Calculated properties

DFT (PBEsol) gives Hg3ZnS4 [P-43m] (P-42m order) an energy relative to the P-43m ordering of 0.000 meV/atom.